compound; space group; theory; result
Ni4SiGe3; Pm; r2SCAN meta-GGA; "conventional cell volume 103.5 Å³; number of formula units Z 1; volume per atom 12.94 Å³"
Ca2Ni3O8; C2/m; r2SCAN meta-GGA; "conventional cell volume 287.0 Å³; number of formula units Z 2"
BaO6Sb2; P-31m, #162; PET-OMat-S (machine-learned potential); "conventional cell volume 147.7 Å³; number of atoms in the cell 9"
AuCaLiZr; F-43m, #216; PET-MAD-S 1.6 (machine-learned potential); "conventional cell volume 334.1 Å³; number of atoms in the cell 16"
orthorhombic perovskite GaLaO3; -; r2SCAN meta-GGA; "conventional cell volume 236.4 Å³; number of atoms in the cell 20; volume per atom 11.82 Å³"
FePt; R-3m; AM05; "conventional cell volume (hexagonal axes) 80.81 Å³; number of formula units Z 3; volume per atom 13.47 Å³"
AuBe5-type Ni5Zr; -; r2SCAN meta-GGA; conventional cell volume (Z = 4) 293.8 Å³
Ni2Cu3Ga8; Cmmm; r2SCAN meta-GGA; conventional cell volume (26 atoms) 377.0 Å³